Simulation summary

formula	symmetry	theory	result
Al3 As2 Ga3 N4	Cm	DFT (PBEsol)	unit cell volume 333.6 Å³; number of formula units Z 2
Al3 Ga1 In2 N6	P31m	DFT (PBE)	unit cell volume 150.3 Å³; number of formula units Z 1
strontium magnesium tantalate (Sr3MgTa2O9)	P-3m1	DFT (r2SCAN)	unit cell volume 192.6 Å³; number of formula units Z 1
Ca1 Mg3 N4 Rh4	I4/mmm	SevenNet-l3i5 (machine-learned potential)	unit cell volume (Z = 2) 320.3 Å³
Ag1 Hg1 P1 S4	Pc	DFT (PBEsol)	unit cell volume (Z = 2) 297.9 Å³; volume per atom 21.28 Å³
manganese telluride (MnTe)	Cmc21	DFT (PBEsol)	unit cell volume (8 atoms) 231.2 Å³
Li2PdPt	P-6m2	r²SCAN+rVV10	unit cell volume (4 atoms) 53.92 Å³
CsTlO	F-43m	r²SCAN+rVV10	unit cell volume (48 atoms) 1324 Å³; volume per atom 27.59 Å³